Computed values

crystal & space group & system & theory & calculated band gap E$_{g}$ [eV] \\
\hline
Zr$_{2}$CSi & Pmn2$_{1}$ & - & TM & 0.0 \\
BaCaPBr & R3m & with the lattice vectors of BaCaPCl & ωB97X & 6.5 \\
ruthenium vanadium oxide (RuVO$_{5}$) & P$\bar{1}$ & - & r2SCAN+rVV10 & 0.3 \\
Sc3Si & Pm-3m & - & HSE06 & 0.0 \\
Na$_{2}$Cu(NO$_{3}$)$_{4}$ & P2$_{1}$/c & - & HSE06 & 4.0 \\
strontium zirconium arsenide (SrZrAs$_{2}$) & R$\bar{3}$m & - & HSE06 & 0.0 \\
lithium vanadium nitride (LiVN$_{2}$) & I$\bar{4}$2d & - & HSE06 & 2.3 \\
LiCuIn2Te4 & P2221 & - & HSE06 & 1.5 \\